Q: What does r²SCAN give for K5H3F2 in C2/m?
A: The electrons per atom (filled shells, K 3p) is 6.0, the band centre from the valence band top (filled shells, K 3p) is -12.78 eV, the electrons per atom (filled shells, H 1s) is 1.6, the band centre from the valence band top (filled shells, H 1s) is -0.35 eV, the electrons per atom (filled shells, F 2p) is 5.8 and the band centre from the valence band top (filled shells, F 2p) is -3.24 eV.

Q: What does r²SCAN give for GaRu6Zr5 in No. 71?
A: The mean Bader basin volume (Zr) is 12.7 Å³, the mean Bader basin volume (Ru) is 20.5 Å³ and the mean Bader basin volume (Ga) is 14.1 Å³.